{"formula": "Y4MgZn2Ga", "sg": "R-3m", "xc": "r²SCAN", "intraband plasma frequency [eV]": 3.05, "Fermi-surface rms average of v_F [×10⁵ m/s]": 3.27, "ρλ [×10⁻¹⁶ Ω m²]": 19.5, "minimum plasma frequency [eV]": 2.94, "maximum plasma energy ħω_p [eV]": 3.11, "figure of merit ρλ along the optimal transport axis [×10⁻¹⁶ Ω m²]": 18.7}
{"formula": "Sr3In8", "sg": "Immm", "xc": "r²SCAN", "intraband plasma frequency [eV]": 3.80, "Fermi-surface rms average of v_F [×10⁵ m/s]": 6.96, "ρλ [×10⁻¹⁶ Ω m²]": 26.1, "minimum plasma frequency [eV]": 1.72, "maximum plasma energy ħω_p [eV]": 4.51, "figure of merit ρλ along the optimal transport axis [×10⁻¹⁶ Ω m²]": 17.3}
{"formula": "YPd2Zn2", "sg": "P21/m", "xc": "r²SCAN", "intraband plasma frequency [eV]": 4.62, "Fermi-surface rms average of v_F [×10⁵ m/s]": 5.54, "ρλ [×10⁻¹⁶ Ω m²]": 13.5, "minimum plasma frequency [eV]": 3.72, "maximum plasma energy ħω_p [eV]": 5.22, "figure of merit ρλ along the optimal transport axis [×10⁻¹⁶ Ω m²]": 11.0}
{"formula": "Ni2PdAs", "sg": "Cmcm", "xc": "r²SCAN", "intraband plasma frequency [eV]": 4.37, "Fermi-surface rms average of v_F [×10⁵ m/s]": 4.53, "ρλ [×10⁻¹⁶ Ω m²]": 12.2, "minimum plasma frequency [eV]": 3.80, "maximum plasma energy ħω_p [eV]": 5.04, "figure of merit ρλ along the optimal transport axis [×10⁻¹⁶ Ω m²]": 9.12}